Calculated properties

Calculations on NbV4In in No. 216 with DFT (r2SCAN) yield a partial DOS of Nb 4d states at EF per eV and Nb atom of 1.33, a partial DOS of V 3d states at EF per eV and V atom of 1.20, a partial DOS of In 5s states at EF per eV and In atom of 0.011 and a partial DOS of In 5p states at EF per eV and In atom of 0.21.